When Hf6GaBi2 (P-62m, hexagonal) is calculated with r²SCAN, the near-Fermi-level density of states (DOS, window half-width ≈ 0.4 eV) is 0.353 states/eV per atom, the polycrystalline shear modulus in the Voigt-Reuss-Hill approximation is 57.05 GPa, the Hill-averaged Young's modulus is 146.9 GPa, the elastic stiffness coefficient c11 is 200.4 GPa, the elastic stiffness coefficient c12 is 88.27 GPa and the elastic stiffness coefficient c13 is 79.00 GPa.

When the (100) surface of Sr2AlSbO6 (Fm-3m) (ending in AlSbO4 over Sr2O2, from the bulk band edges) is calculated with r²SCAN, the conduction band minimum below the vacuum level is 3.0 eV.

We ran HSE on Ag3(AsF6)Cl2 (C2/m, monoclinic) and found that its theoretical band gap is 3.3 eV.

When Cu2Ga2Te3Se (C2) is calculated with HSE06+SOC, the intrinsic Seebeck coefficient along the direction of highest electrical conductivity at 600 K is -600 μV/K, the intrinsic Seebeck coefficient along the direction of highest electrical conductivity at 900 K is -371 μV/K, the Seebeck coefficient α without doping (second most conductive axis, T = 600 K) is -559 μV/K, the Seebeck coefficient α without doping (second most conductive axis, T = 900 K) is -342 μV/K, the intrinsic S at T = 600 K along the principal axis with the smallest σ is -486 μV/K and the intrinsic S at T = 900 K along the principal axis with the smallest σ is -254 μV/K.

We ran GW (G0W0 from r²SCAN) on La4Ti3O12 (R-3, rhombohedral) and found that its QP weight at the VBM is 0.75 and its CBM quasiparticle weight Z is 0.76.

When ZrSeTe (P1, triclinic) is calculated with PET-OMat-S (machine-learned potential) (remark: doubtful: it includes the strain energy of another functional's geometry), the energy relative to the ordered P21/m structure is 1.858 meV per atom.

When Au2InSn (P4/mmm) (on the lattice of Au2AgSn) is calculated with WC, the near-Fermi-level density of states (DOS, window half-width ≈ 0.2 eV) is 0.399 states/eV per atom.

When Ca2LaCu4Si4 (Immm) is calculated with r²SCAN, the theoretical band gap is 0.0 eV.

We ran r²SCAN on Rh4Sn5 (Fmmm, orthorhombic) and found that its average Bader volume per Rh atom is 18.2 Å^3 and its average Bader volume per Sn atom is 20.5 Å^3.

When V3Cr2Ru (P4/mmm) is calculated with r²SCAN, the Bader partial charge averaged over V sites is 0.67 e, the Bader partial charge averaged over Cr sites is -0.38 e and the Bader partial charge averaged over Ru sites is -1.24 e.

When CaAlC (R-3m, rhombohedral) is calculated with r²SCAN+rVV10, the λ_dip (reflectance) is 500 nm and the reflectance at the local minimum of the reflection spectrum is 20 %.

In the lab, Ca2MnO4 (I4/mmm) shows a density of 4.067 g/cm³ (K2NiF4 type, powder, 298 K, from measured lattice constants, X-ray density). We ran r²SCAN on Ca2MnO4 (I4/mmm, tetragonal) and found that its ρ_calc is 4.11 g/cm^3 and its formation energy with respect to competing phases is 5 meV per atom.

We ran r²SCAN+rVV10 on spinel Mg2GeO4 (111) on top of trigonal MgBe2N2 (0001) and found that its ideal work of separation is 1.67 J/m², its shortest nearest-neighbour distance across the interface is 1.64 angstrom and its interfacial dipole energy is -1.58 eV.

We ran r²SCAN+rVV10 on Fddd TiSi2(001) on Pm-3m YbIn(111) and found that its ideal work of separation is 1.76 J/m², its shortest nearest-neighbour distance across the interface is 2.64 angstrom and its interfacial contact potential is -0.47 eV.

When a self-trapped electron polaron in SrVO2(SeO3)F (Pbca, orthorhombic) is calculated with r²SCAN, the self-trapping energy EST is 0.97 eV, the trap level below the conduction band edge is 1.94 eV, the energy cost of the lattice distortion is 0.97 eV and the barrier height for site-to-site hopping is 0.37 eV.

When amorphous Sb34Ge18Se25Te23 is calculated with r²SCAN+rVV10 (remark: a learned potential made the glass; this method failed its lab check; its conductivities tend to be low), the κAF at 100 K is 0.149 W/(m·K), the κAF at 150 K is 0.156 W/(m·K), the κAF at 200 K is 0.158 W/(m·K), the κAF at 250 K is 0.160 W/(m·K), the κAF at 400 K is 0.161 W/(m·K) and the κAF at 500 K is 0.161 W/(m·K).

We ran SevenNet-0+D3(BJ) (machine-learned potential) on a nanosheet of BaBi2O4 (R-3m, rhombohedral) (1 layer) and found that its cleavage energy is 0.4 J/m².

When S_B in AlB2-type ZrB2 (1 in 16) is calculated with GGA-PBEsol, the near-Fermi-level density of states (DOS, window half-width ≈ 0.4 eV) is 0.247 states/eV per atom.

When Fe3Pt2Ni (C2/m, monoclinic) (at 3 GPa) is calculated with PBEsol+DMFT, the theoretical band gap is 0.0 eV.

We ran r²SCAN+SOC on p-type conduction in Mg2TiSnO6 (R3, rhombohedral) and found that its maximum power factor per unit relaxation time (PF/τ) at 300 K is 30 ×10¹⁰ W/(m K² s), its maximum power factor per unit relaxation time (PF/τ) at 600 K is 38 ×10¹⁰ W/(m K² s) and its maximum power factor per unit relaxation time (PF/τ) at 900 K is 38 ×10¹⁰ W/(m K² s).

We ran r²SCAN on CaIrPdSi2 (I-4m2, tetragonal) and found that its resistivity–mean free path product along the worst axis is 17.3 ×10⁻¹⁶ Ω m².

We ran SevenNet-l3i5 (machine-learned potential) on K2AlF6 (P-3m1, trigonal) and found that its atomic volume is 15 Å³ per atom.

We ran r²SCAN+U on Rb2UCl6 (C2/m, monoclinic) and found that its magnetization is 0.079 T.

When Ca3Mn2W2O12 (P1, triclinic) is calculated with r²SCAN+U, the hull distance is 81 meV per atom and the ρ_calc is 5.81 g/cm^3.